First-principles data

Formula; Symmetry; Case; Functional; Remark; Result
tetragonal CaSrSi; P4/nmm, no. 129; -; r²SCAN shifted to the HSE06 gap; -; "long-wavelength refractive index 3.16; electronic contribution to the dielectric constant 9.96; refractive index at a wavelength of 589 nm 3.24; optical birefringence (λ → ∞) 0.037; birefringence Δn at 589 nm 0.038; direct absorption onset at α = 1 μm⁻¹ 0.98 eV"
ZrNb3O6; R-3; electrons; r²SCAN + SOC; The undoped crystal's own electrons and holes change the coefficient by 10 μV/K or more up to 10¹⁸ per cm³ at 900 K, and the second set's often at heavier doping and lower temperature too. Those values hang on the gap, and on giving electrons and holes the same relaxation time. r2SCAN usually makes a gap too narrow. HSE06 gives these bands a gap of 1.93 eV; "S (300 K, doping 1e+18 cm⁻³) -733 uV/K; S (300 K, doping 1e+19 cm⁻³) -535 uV/K; S (300 K, doping 1e+20 cm⁻³) -336 uV/K; S (300 K, doping 1e+21 cm⁻³) -136 uV/K"
La2CoFeO6; Fm-3m; -; HSE06; -; calculated VBM–CBM gap 3.8 eV
monoclinic Bi3LaSe6; P21/m, no. 11; hydrogen at an interstitial site, in the growth regime where the defect forms most readily; r²SCAN+rVV10 with HSE06 band edges; -; energy of defect formation with the Fermi level at the gap centre 1.38 eV
Ni4Ir3; I4/mmm; -; r2SCAN; -; average volume per atom 12 A^3/atom
cubic Co2MnAl(111) on hexagonal Ti2AlC(0001); -; -; r²SCAN+rVV10; -; minimum distance across the interface d_min 2.32 Å
rhombohedral IrF3; R-3c, no. 167; p-type conduction; HSE06 + SOC; -; "maximum S²σ/τ at 300 K 9.8 ×10¹⁰ W/(m K² s); maximum S²σ/τ at 600 K 17 ×10¹⁰ W/(m K² s); maximum S²σ/τ at 900 K 16 ×10¹⁰ W/(m K² s)"
triclinic C38H18O12S2; P-1, no. 2; -; r²SCAN + SOC; -; "spin-orbit-induced spin splitting in the valence band 0.00 meV; spin-splitting parameter α of the valence band 0.00 eV Å; SOC-induced conduction-band spin splitting 0.00 meV; conduction-band spin-splitting coefficient α 0.00 eV Å"
rhombohedral MoNbV2C3; R3m, no. 160; -; r²SCAN+D3(BJ)+SOC; -; density of states within about 0.2 eV of the Fermi energy 0.520 states/eV per atom
orthorhombic Ir2Co; Cmcm, no. 63; -; r2SCAN; -; electronic density of states at the Fermi level N(EF) 0.78 per eV per atom
Si; -; gadolinium on a lattice site; r²SCAN with HSE06 band edges; -; luminescence band width at 300 K for capture of a hole by the defect with charge -1 0.26 eV
cubic ZnPtScY; F-43m, no. 216; -; r2SCAN; -; "interband part of Im ε(ω) at a photon energy of 0.5 eV 127; interband part of Im ε(ω) at a photon energy of 0.75 eV 55; interband part of Im ε(ω) at a photon energy of 1 eV 22; interband part of Im ε(ω) at a photon energy of 1.25 eV 11; interband part of Im ε(ω) at a photon energy of 1.5 eV 9.3; interband part of Im ε(ω) at a photon energy of 2 eV 6.6"